Simulation summary

Compound	Space group	Case	Theory	Remark	Result
LiCa2Rh2	No. 71	-	r2SCAN	-	density of states at the Fermi level 0.36 per eV per atom
ordered LiMg0.5Zn0.5Bi	No. 115	at the lattice parameters of Li2MgZnSb2	HSE06	without LO-TO splitting	highest phonon wavenumber at q = 0 (without LO–TO splitting) 355 1/cm